DFT results

| Compound | Symmetry | Method | Result |
|---|---|---|---|
| rock salt SrSe | Fm-3m, cubic | GGA-PBEsol | unit-cell volume (8 atoms) 239.3 Å³ |
| rhombohedral Bi$_{8}$Te$_{9}$ | R-3m, rhombohedral | DFT-LDA | unit-cell volume (hexagonal axes) 1694 Å³; number of formula units Z 3; volume per atom 33.22 Å³ |
| triclinic Ca$_{5}$TiSn$_{4}$(BO$_{3}$)$_{10}$ | P-1, triclinic | r2SCAN meta-GGA | unit-cell volume 545.0 Å³; number of atoms in the cell 50 |
| cubic perovskite AgNiF$_{3}$ | Pm-3m, cubic | PET-OMat-S (machine-learned potential) | unit-cell volume 64.51 Å³; number of atoms in the cell 5; volume per atom 12.90 Å³ |
| rhombohedral Sn$_{2}$O$_{3}$ | R-3, rhombohedral | rVV10 | unit-cell volume (hexagonal axes) 518.8 Å³; number of atoms in the cell 30 |
| TlCuZrSe3 | Cmcm | r2SCAN meta-GGA | unit-cell volume 579.1 Å³; number of atoms in the cell 24 |
| rhombohedral RbCrF$_{6}$ | R-3, rhombohedral | LDA+U | unit-cell volume (hexagonal axes) 318.8 Å³; number of formula units Z 3; volume per atom 13.28 Å³ |
| orthorhombic Ba$_{3}$Sr$_{3}$Ca$_{2}$ | Immm, orthorhombic | r2SCAN meta-GGA | unit-cell volume 909.9 Å³; number of formula units Z 2 |
| tetragonal LiLaTi$_{2}$O$_{6}$ | I-42m, tetragonal | BLYP | unit-cell volume 238.7 Å³; number of atoms in the cell 20; volume per atom 11.94 Å³ |
| orthorhombic Ag$_{4}$CoS$_{3}$ | Pca2$_{1}$, orthorhombic | r²SCAN+rVV10 | unit-cell volume (Z = 8) 1163 Å³ |
| rhombohedral YAl$_{3}$Se$_{6}$ | R-3m, rhombohedral | r²SCAN+rVV10 | unit-cell volume (hexagonal axes, 30 atoms) 712.2 Å³ |
| monoclinic LuNbO$_{4}$ | P2/c, monoclinic | r2SCAN meta-GGA | unit-cell volume (12 atoms) 141.4 Å³; volume per atom 11.78 Å³ |
| trigonal Sn$_{3}$SeTe$_{2}$ | P-3m1, trigonal | GGA-PBE | unit-cell volume (6 atoms) 186.7 Å³ |
| tetragonal MgZn$_{2}$WP$_{4}$ | I-42m, tetragonal | r2SCAN meta-GGA | unit-cell volume (16 atoms) 342.0 Å³ |
| hexagonal CsHfTe$_{3}$ | P6$_{3}$/mmc, hexagonal | r2SCAN meta-GGA | unit-cell volume 378.9 Å³; number of atoms in the cell 10 |
| orthorhombic TiSi$_{2}$ | Immm, orthorhombic | GGA-PBE | unit-cell volume 85.18 Å³; number of atoms in the cell 6 |